Calculated properties

When a neutral O vacancy in LiNbO3-type ZnSnO3 (space group R3c) (O-rich) is calculated with DFT (r2SCAN), the defect formation energy is 4.3 eV.